Computed values

When KB₄CN₃ [Cmcm, #63] is calculated with r²SCAN, the unit-cell volume (36 atoms) is 486.7 Å³ and the volume per atom is 13.52 Å³.
We ran PET-OMAD-S (machine-learned potential) on LaAg [Pm-3m] and found that its cell volume V (2 atoms) is 53.40 Å³.